Simulation summary

formula & space group & system & method & result \\
\hline
PbICl & Pnma & - & r2SCAN+rVV10 & largest phonon frequency in the Brillouin zone 205 cm^-1; highest Γ-point LO phonon wavenumber 205 cm^-1; DOS-weighted average phonon frequency ω$_{av}$ 91 cm^-1; Debye temperature from the first moment of the phonon density of states 175 K; largest gap in the phonon spectrum 30 cm^-1; E$_{ZPE}$ 17.0 meV/atom \\
Li$_{4}$P$_{2}$O$_{8}$·4H$_{2}$O (001) surface & P2$_{1}$/c, #14 & outermost layer H (out of OH), subsurface O (out of OH), O, H, H, H, O, PO, LiO, O, 2 Li, O, LiO, PO, O, H, H, H, O, OH, OH and O, from the bulk band edges & r2SCAN & surface ionization potential (IP) 6.75 eV \\
intermetallic W$_{4}$VRu & P4/mmm, #123 & - & PBEsol & elastic stiffness coefficient c$_{33}$ 430.4 GPa; elastic stiffness coefficient c$_{44}$ 107.6 GPa; Drude plasma energy ħω_p averaged over directions 4.070 eV; ħω_p,ab 4.371 eV; free-carrier plasma energy in the c direction 3.388 eV; orientationally averaged ρλ figure of merit 10.38 10⁻¹⁶ Ω m² \\
Rb$_{6}$Au$_{3}$O (rubidium gold oxide) & R-3, #148 & - & r2SCAN & mean Bader atomic volume of rubidium 34.7 Å^3; mean Bader atomic volume of gold 59.8 Å^3; mean Bader atomic volume of oxygen 22.6 Å^3 \\
ordered LuTe$_{0.5}$S$_{0.5}$ & R3m, #160 & - & HSE06 & bulk modulus B$_{0}$ 85 GPa \\
CsCl(110) on a CuInSe$_{2}$(110) substrate & - & - & r2SCAN+rVV10 & W$_{sep}$ 0.340 J m-2; shortest distance across the interface 2.69 Å; interface dipole Δ -2.37 eV \\
OsCsO$_{3}$N (210) surface & Pnma, #62 & - & r2SCAN & surface energy γ 0.13 J m-2 \\
MgBeSe$_{2}$ (magnesium beryllium selenide) & I-42d, #122 & electrons & HSE06+SOC & S (600 K, doping 1e+18 cm⁻³) -461 μV/K; S (600 K, doping 1e+19 cm⁻³) -267 μV/K; S (600 K, doping 1e+20 cm⁻³) -108 μV/K \\